Within r²SCAN, AcRhZn (space group No. 62) is found to have a volume of the unit cell (12 atoms) of 267.0 Å³.
Within r²SCAN, HfTiIrAl8 (space group No. 139) is found to have a conventional cell volume of 721.9 Å³, a number of atoms in the cell of 44 and a volume per atom of 16.41 Å³.
Ta2VIr3Rh3Zn3 (space group No. 44) was studied in r²SCAN, where its unit cell volume (24 atoms) equals 342.4 Å³.
In2AlBr6 (space group No. 81) was studied in r2SCAN+rVV10, where its cell volume V (Z = 2) equals 612.4 Å³.
Within PET-OMat-S (machine-learned potential), Heusler FeCo2Ge is found to have a volume of the conventional unit cell (Z = 4) of 188.7 Å³ and a volume per atom of 11.79 Å³.
Within r²SCAN, Ba2Au3Si (space group No. 25) is found to have a conventional cell volume of 167.4 Å³ and a number of atoms in the cell of 6.
α-quartz SiO2 (space group No. 154) was studied in rigid-ion Morse (force field), where its cell volume V (Z = 3) equals 114.1 Å³.
Within PBEsol, ScPb2NbO6 (space group No. 123) is found to have a volume of the unit cell of 132.6 Å³ and a number of formula units Z of 1.
ScGa2 (space group No. 191) was studied in PBEsol, where its volume of the unit cell equals 51.18 Å³ and its number of atoms in the cell equals 3.
BaPtZnGe2 (space group I-4m2) was studied in PBEsol, where its cell volume V (Z = 2) equals 207.4 Å³.
Within PET-OMat-S (machine-learned potential), CdGa2Se4 (space group No. 42) is found to have a conventional cell volume of 749.7 Å³ and a number of formula units Z of 4.
Within HISS, ZrPd2Sn (space group No. 225) is found to have a cell volume V (16 atoms) of 283.3 Å³ and a volume per atom of 17.70 Å³.
Rb2NaCrF6 (space group Fm-3m) was studied in r2SCAN+rVV10, where its unit cell volume equals 578.4 Å³, its number of atoms in the cell equals 40 and its volume per atom equals 14.46 Å³.
Within rigid-ion Morse (force field), BaZnO2 (space group No. 152) is found to have a conventional cell volume (12 atoms) of 204.9 Å³.
A-type Tb2O3 was studied in PBEsol, where its unit cell volume equals 66.94 Å³ and its number of formula units Z equals 1.
Zn2(SO4)S (space group No. 4) was studied in r²SCAN, where its cell volume V (Z = 2) equals 228.6 Å³.